At the DFT (PBEsol) level, ordered Sc$_{0.2}$Ga$_{0.2}$Al$_{0.6}$N (No. 44) shows a Hill-averaged shear modulus G$_H$ of 81.15 GPa, a Young's modulus (Voigt–Reuss–Hill average) of 212.4 GPa, a ν$_H$ of 0.308, a longitudinal wave speed c$_L$ in a polycrystal of 8.684 km/s and a S-wave velocity of the polycrystalline material of 4.571 km/s.
According to MACE-MPA-0 (machine-learned potential), BaAgInGa2 (Imm2) has a Hill-averaged shear modulus G$_H$ of 19.54 GPa, a Young's modulus (Voigt–Reuss–Hill average) of 50.21 GPa, a ν$_H$ of 0.285, a longitudinal wave speed c$_L$ in a polycrystal of 3.154 km/s, a S-wave velocity of the polycrystalline material of 1.731 km/s and a Debye temperature from elastic wave velocities of 195.3 K.